ordered Cd₀.₅Hg₀.₂₅Zn₀.₂₅Se (space group #6) by HSE → energy relative to the Amm2 order -1.138 meV/atom